DFT results

## HgIn4SnS8 [R3m]
r²SCAN results
ε″ (interband, 0.5 eV): 0.91
ε″ (interband, 0.75 eV): 1.5
ε″ (interband, 1 eV): 1.2
ε″ (interband, 1.25 eV): 1.2
ε″ (interband, 1.5 eV): 1.6
ε″ (interband, 2 eV): 0.66

## amorphous Sb28Ge23P14Te35
r2SCAN+rVV10 results
remark: a learned potential made the glass; this method failed its lab check; its conductivities tend to be low
kAF (T = 100 K): 0.153 W/(m·K)
kAF (T = 150 K): 0.160 W/(m·K)
kAF (T = 200 K): 0.162 W/(m·K)
kAF (T = 250 K): 0.164 W/(m·K)
kAF (T = 400 K): 0.165 W/(m·K)
kAF (T = 500 K): 0.166 W/(m·K)

## Ni2Sc2O7 [Fd-3m], Fe on Ni's site, in equilibrium with the phases into which the crystal would decompose
r2SCAN with HSE06 band edges results
remark: further charges may be stable
defect formation energy ΔHD,q (q = +1, EF = EV): -1.01 eV
defect formation energy ΔHD,q (q = 0, EF = EV): 0.20 eV
defect formation energy ΔHD,q (q = -2, EF = EV): 5.03 eV

## O7 Sc2 Si2 [P2_1/c]
r²SCAN results
lattice thermal conductivity along the most conductive direction at 300 K (BTE, r2SCAN): 8.84 W/(m·K)

## Al1 Co3 Rh3 Ta1 [Amm2], [001]–[010] shear strain: +0.75%
TM results
DOS within ~0.2 eV of EF: 0.857 states/eV per atom

## NZP-type BaTi4(PO4)6, 300 K
r²SCAN results
κL,a: 1.8 W/(m·K)
lattice thermal conductivity along the b axis: 1.8 W/(m·K)
lattice thermal conductivity κl in the c direction: 2.1 W/(m·K)

## Ca1 F9 Fr3 Mn2 [P-3m1]
r2SCAN+U results
formation energy relative to the convex hull: 9 meV atom⁻¹
crystallographic density Dx: 6.27 g/cm³
formation energy with SOC: -3.209 eV per atom

## Ga1 K1 O2 [Pbca]
derived from HSE06, and from the study of self-trapping (r2SCAN, with the carrier's self-interaction removed), with any spin-orbit correction results
computed separation of the self-trapped hole level from the CBM (any SOC correction included in the gap): 2.96 eV

## bixbyite In2O3 [Ia-3], C_O–F_O center
r²SCAN results
remark: the host may rearrange around C_O–F_O(+5); C_O–F_O(+5) may not be converged; the host may rearrange around C_O(+4)
binding energy for C_O⁺⁴ + F_O⁺¹ -> (C_O-F_O)⁺⁵ (positive = bound): -1.16 eV

## stolzite (PbWO4)
LDA results
remark: of the electrons alone, at long wavelengths
optical refractive index: 2.30
refractive index anisotropy (Δn): 0.0820
experiment: refractive index = 2.16 (tetragonal), size of the birefringence = 0.08 (stolzite, at 589 nm)

## Mo1 V4 [R-3m], at 8 gigapascals
HSE06 results
cell volume per atom: 13.0 Å³/atom

## Pd3 Te8 V1 [C2/m]
r2SCAN+rVV10 results
avg. Bader vol. (Pd): 18.2 Å3
avg. Bader vol. (V): 11.9 Å3
avg. Bader vol. (Te): 29.3 Å3